Simulation summary

V₃GaB₈ [P6̄m2] by r²SCAN → volume of the conventional unit cell (12 atoms) 102.2 Å³, volume per atom 8.520 Å³
TiW₄Si₃C₈ [P3m1] by PET-MAD-S 1.6 (machine-learned potential) → conventional cell volume (Z = 1) 188.8 Å³